Simulation summary

- Cd₂AsI in P-6m2: DFT (LDA) cell volume V (Z = 1) 103.1 Å³
- SnCu₂S₃ in Cmc2₁: MACE-MPA-0+D3(BJ) (machine-learned potential) cell volume V (24 atoms) 466.8 Å³
- Pb₂STe in Pmm2: MACE-MPA-0 (machine-learned potential) cell volume V 130.3 Å³, number of atoms in the cell 4
- Pt₂W₂S₃Se₅ in Pm: GFN1-xTB (tight binding) (remark: doubtful: it relaxed to a cell whose proportions differ from the given one's by over 8%) cell volume V 214.6 Å³, number of formula units Z 1
- Co₄Zr₃Si₄ in Immm: MACE-MPA-0 (machine-learned potential) cell volume V 314.3 Å³, number of formula units Z 2
- Mo₃InS₃ in P6₃/m: r2SCAN+rVV10 cell volume V (14 atoms) 280.0 Å³
- La3RhGa in C2/m: DFT-r2SCAN cell volume V (20 atoms) 566.2 Å³
- AlIn₄N₅ in R3m: DFT-r2SCAN cell volume V (hexagonal axes) 437.2 Å³, number of formula units Z 3
- Sn₂Zn₂P₃As in C2: PET-MAD-S 1.6 (machine-learned potential) cell volume V (16 atoms) 372.7 Å³
- CuAu-ordered Ga₂PAs: DFT-r2SCAN cell volume V 85.99 Å³, number of formula units Z 1
- LiGe₂N₃ in Cmc2₁: r2SCAN+rVV10 cell volume V (24 atoms) 263.5 Å³
- Pt4Se3S5 in P3m1: HSE06+D3(BJ) (remark: doubtful: it relaxed to a cell whose proportions differ from the given one's by over 8%) cell volume V 212.3 Å³, number of atoms in the cell 12
- B₁₃C₂ in R-3m: DFT-r2SCAN cell volume V (hexagonal axes) 333.8 Å³, number of atoms in the cell 45, volume per atom 7.418 Å³
- CsMo2Se2 in P-6m2: DFT-r2SCAN cell volume V 468.4 Å³, number of formula units Z 3, volume per atom 31.23 Å³
- SnCuZnSiAs₄ in I-4: DFT-HSE06 cell volume V (Z = 2) 364.5 Å³, volume per atom 22.78 Å³
- Bi₇Y₈Te₉ in P-4m2: r2SCAN+rVV10 cell volume V (Z = 1) 706.8 Å³